Simulation summary

Task: estimate the Boltzmann equation in the hybrid HSE06 result for alpha-CuMoO4 (temperature: 200) (remark: without scattering by spins).
Answer: mean lattice thermal conductivity at 200 K by the Boltzmann equation in HSE06 1.51 W/(m K), lattice thermal conductivity in its worst direction at 200 K by the Boltzmann equation in HSE06 0.85 W/(m K) and ratio of the best direction's lattice thermal conductivity to the worst's at 200 K by the Boltzmann equation in HSE06 2.63